the P4_2/mnm IrO2(110)/R-3m BaGeF6(11-20) interface was studied in r²SCAN+rVV10 (remark: this method failed a lab check: work of separation), where its work of separation equals 1.21 J/m².
Within r²SCAN+rVV10, Pm-3m FeCo(110) on Fm-3m NiO(100) (remark: this method failed a lab check: work of separation) is found to have a work of separation of 2.26 J/m².
BL CuTeBr was studied in r²SCAN+rVV10, where its work of separation equals 0.330 J/m², its shear stiffness equals 20.8 GPa/nm and its gap between the layers' outermost nuclei equals 2.59 Å.
Within r²SCAN+rVV10, Pnma Sb2S3(100) on C2/m Sb2AsS2(20-1) is found to have a work of separation of 0.340 J/m², a shortest distance across of 3.09 Å and an interface dipole of 0.0685 eV.
the Fm-3m NaCl(110)/P2_12_12_1 KAs(001) interface was studied in r²SCAN+rVV10, where its work of separation equals 0.249 J/m², its shortest distance across equals 3.00 Å and its interface dipole equals 0.442 eV.
Fm-3m HfO2(111) on Pm-3m BaZrO3(100) was studied in r²SCAN+rVV10, where its work of separation equals 1.61 J/m², its shortest distance across equals 2.02 Å and its interface dipole equals 1.38 eV.
the Fm-3m TiN(100)/I4_1/amd ZrSiO4(110) interface was studied in r²SCAN+rVV10 (remark: this method failed a lab check: work of separation), where its work of separation equals 1.07 J/m².
Within r²SCAN+rVV10, the P4/mmm Sr2Nb5O9(001)/Pmmn Cu3Al(021) interface is found to have a work of separation of 1.61 J/m², a shortest distance across of 1.89 Å and a contact potential of -3.69 eV.
the R-3m BaGeF6(11-20)/Pbcn CaB2O4(101) interface was studied in r²SCAN+rVV10, where its work of separation equals 0.45 J/m², its shortest distance across equals 2.19 Å and its interface dipole equals -0.23 eV.
Within r²SCAN+rVV10, F-43m SiGe(110) on I41/a SrZnF4(001) is found to have a work of separation of 1.01 J/m², a shortest distance across of 1.69 Å and an interface dipole of 0.99 eV.
I4/mmm Gd2BiO2(001) on Fm-3m BaO(100) was studied in r²SCAN+rVV10 (remark: this method failed a lab check: work of separation), where its work of separation equals 1.21 J/m².
the Fm-3m SrCl2(111)/Pmc2_1 ScAlN2(010) [wurtzite (10-10)] interface, fit 3 was studied in r²SCAN+rVV10, where its work of separation equals 0.762 J/m², its shortest distance across equals 2.55 Å and its interface dipole equals 1.64 eV.
Within r²SCAN+rVV10, the P6_3/mmc MoTe2(0001)/R-3m UO2F2(0001) interface is found to have a work of separation of 0.23 J/m², a shortest distance across of 3.18 Å and an interface dipole of -1.81 eV.
Within r²SCAN+rVV10, the Fm-3m Na2Se(110)/Fm-3m LaN(100) interface is found to have a work of separation of 0.407 J/m², a shortest distance across of 2.88 Å and an interface dipole of 0.158 eV.
P-3m1 SrMg2As2(0001) on Pnma Na2S5(110) was studied in r²SCAN+rVV10, where its work of separation equals 0.49 J/m², its shortest distance across equals 2.30 Å and its interface dipole equals 0.54 eV.
Within r²SCAN+rVV10, Fd-3m LaRu2(100) on P63/mmc NiSb(10-10) is found to have a work of separation of 2.51 J/m², a shortest distance across of 2.55 Å and a contact potential of -1.01 eV.